Simulation summary

WC predicts that the (010) surface of Pb3S2Se [P21/m] (8.4 Å film) has a calculated VBM–CBM gap of 1.24 eV.
HSE06+D3 gives Er2SeS2 [Immm] (remark: 4f levels left out) a calculated VBM–CBM gap of 2.50 eV.
DFT-LDA predicts that HfTaWN3 [P3m1] has a calculated VBM–CBM gap of 0.00 eV.
HSE predicts that ScGa2AlS6 [C2/c] has a calculated VBM–CBM gap of 2.31 eV.
HSE predicts that C27H28AsI2PPd [P1] has a calculated VBM–CBM gap of 2.88 eV.
HSE predicts that Rb2ScPaSe4 [P2/m] has a calculated VBM–CBM gap of 0.00 eV.
HSE predicts that K3Np2PuTe6 [C2/m] has a calculated VBM–CBM gap of 1.46 eV.
GGA-PBEsol predicts that Pd6AgAuZn4 [I4/mmm] has a calculated VBM–CBM gap of 0.00 eV.
HSE gives a randomly mixed alloy of SrHf0.75Zr0.25O3 [I4/mcm] (remark: The cell didn't keep the structure that is given, since the atoms of one kind of site moved 0.34 Å together, so its values are those of a distorted form) a calculated VBM–CBM gap of 5.64 eV.
r²SCAN gives LaNi2Ge [R-3m] a calculated VBM–CBM gap of 0.00 eV.
HSEsol predicts that BaSr2CaMg4Co4Sn8 [I4/mmm] (at the lattice parameters of BaSr2CaMg4Co4Ga8) has a calculated VBM–CBM gap of 0.00 eV.
r²SCAN+rVV10 predicts that Bi23TcTe24Se24 [Cm] has a calculated VBM–CBM gap of 0.00 eV.